DFT results

WCo7 (P-6m2) / r2SCAN / compliances at 0 K (S11 + S12) 2.13 1/TPa / compliances at 0 K (S13) -0.89 1/TPa / compliances at 0 K (S33) 3.85 1/TPa